{"compound": "FrIrCl6", "space_group": "R-3m, no. 166", "method": "r2SCAN+rVV10", "main component V_zz of the EFG tensor at Fr [×10²¹ V/m²]": 8.46, "asymmetry parameter of the electric field gradient at Fr": 0.00, "main component V_zz of the EFG tensor at Cl [×10²¹ V/m²]": 21.3, "asymmetry parameter of the electric field gradient at Cl": 0.09, "magnitude of C_Q(Cl) [MHz]": 42.1, "highest-frequency Cl NQR line [MHz]": 21.1}
{"compound": "Li3BS3", "space_group": "Pnma, no. 62", "system": "F_S center, 4c position, (x, y, z) = (0.3, 0.25, 0.16)", "method": "HSE", "(-1/+1) thermodynamic transition level above the valence band edge [eV]": 3.22, "(-1/+1) thermodynamic transition level below the conduction band edge [eV]": 0.92}
{"compound": "Rb4H3I", "space_group": "Pm-3m, no. 221", "method": "mTASK", "electron effective mass m* [m0]": 1.12}
{"compound": "Na2AlF5", "space_group": "Cmcm, no. 63", "method": "r²SCAN", "main component V_zz of the EFG tensor at Na [×10²¹ V/m²]": -0.67, "asymmetry parameter of the electric field gradient at Na": 0.41, "magnitude of C_Q(Na) [MHz]": 1.69, "highest-frequency Na NQR line [MHz]": 0.869, "main component V_zz of the EFG tensor at Al [×10²¹ V/m²]": 2.07, "asymmetry parameter of the electric field gradient at Al": 0.14}
{"compound": "LaWN3", "space_group": "C2/c, no. 15", "method": "r²SCAN", "E(VB) − E(VB−1) [eV]": 0.01}
{"compound": "Au3AsS3", "space_group": "P-3m1, no. 164", "method": "derived from AMSET without the carriers' screening of phonons (r2SCAN's bands fitted to HSE06's, with spin-orbit coupling), and from the phonons' Boltzmann equation (r2SCAN+rVV10)", "maximum n-type thermoelectric figure of merit at 600 K (κ_L scaled from 300 K)": 0.92}
{"compound": "Sc2NiGa8", "space_group": "P4/mmm, no. 123", "method": "r²SCAN", "real permittivity ε′ at 633 nm": -0.04, "imaginary permittivity ε″ at 633 nm": 32}
{"compound": "ScZr3C4", "space_group": "Pm-3m", "method": "phonons alone in r2SCAN, at 300 K", "electronic mean free path ℓ at room temperature calculated with r²SCAN [nm]": 16.9}
{"compound": "CoFeP2O7", "space_group": "P1, no. 1", "method": "r2SCAN+U", "effective mass of holes at 20° to the a-axis [m0]": 34}
{"compound": "Y4SiTe2Se", "space_group": "P2/m, no. 10", "method": "r2SCAN+rVV10", "real permittivity ε′ at 633 nm": 4.9, "imaginary permittivity ε″ at 633 nm": 7.9}
{"compound": "Y8Ge3PSe3", "space_group": "R-3m, no. 166", "method": "r2SCAN+rVV10", "volume-specific absorption cross-section σ_abs/V of a small sphere in H₂O (400–700 nm) [μm²/μm³]": 16, "volume-specific absorption cross-section σ_abs/V of a small sphere in H₂O (700–1350 nm) [μm²/μm³]": 7.2}
{"compound": "NiGe", "space_group": "P63/mmc, no. 194", "method": "r²SCAN", "compression modulus [GPa]": 155}
{"compound": "VSe2", "space_group": "R3m", "method": "HSE06+D3(BJ)", "V/N [A^3/atom]": 18.7}
{"compound": "Sr2In2Bi2As", "space_group": "C2/m, no. 12", "method": "r2SCAN+rVV10", "compression modulus [GPa]": 37}
{"compound": "Sr2AcGaO5", "space_group": "I4/mcm, no. 140", "method": "r²SCAN", "V/N [A^3/atom]": 14.7}
{"compound": "ZrIr7", "space_group": "Fm-3m, no. 225", "method": "r²SCAN", "Bader partial charge averaged over Zr sites [e]": 1.84, "Bader partial charge averaged over Ir sites [e]": -0.26}